DFT results

## NaAlSe₂ (space group I4/mcm)
B3LYP results
cell volume: 393.0 Å³
number of formula units Z: 4
volume per atom: 24.56 Å³